First-principles data

compound & symmetry & theory & result \\
\hline
In2AuAgTe8 & P-1 & MACE-MPA-0 (machine-learned potential) & unit-cell volume 370.4 Å³; number of formula units Z 1 \\
rock-salt LaSb & - & DFT-PBEsol & unit cell volume (Z = 4) 268.6 Å³ \\
Heusler SnNi2Sc & Fm-3m & LAK & cell volume 251.0 Å³; number of formula units Z 4; volume per atom 15.69 Å³ \\
Ir2VTiY & I-4m2 & PET-OMAD-S (machine-learned potential) & volume of the conventional unit cell (Z = 2) 181.1 Å³; volume per atom 18.11 Å³ \\
B2 CsI & - & PET-OMat-S (machine-learned potential) & cell volume 102.2 Å³; number of formula units Z 1; volume per atom 51.08 Å³ \\
Mg2AuBaSi & I4mm & PET-OMat-S (machine-learned potential) & cell volume 249.0 Å³; number of formula units Z 2 \\
Co4CdCaO8 & F-43m & DFT-PBE & unit cell volume (Z = 4) 607.3 Å³; volume per atom 10.84 Å³ \\
TiSiN2O & Cc & SevenNet-0 (machine-learned potential) & cell volume 290.0 Å³; number of atoms in the cell 20 \\
Hf2Zr3 & C2/c & DFT-r2SCAN & cell volume V 460.8 Å³; number of formula units Z 4 \\
GaCd2AgS4 & P2 & DFT-r2SCAN & unit cell volume (16 atoms) 374.7 Å³ \\
Y3Ca & P4/mmm & DFT-PBEsol & unit cell volume (4 atoms) 131.3 Å³ \\
pyrochlore Ti2Y2O7 & - & rev-vdW-DF2 & volume of the unit cell (Z = 8) 1032 Å³; volume per atom 11.73 Å³ \\